compound  symmetry  functional  D(E) averaged from about 0.4 eV below to about 0.4 eV above EF [states/eV per atom]
ordered BaSrZn0.5Cd0.5  Amm2  AM05  0.961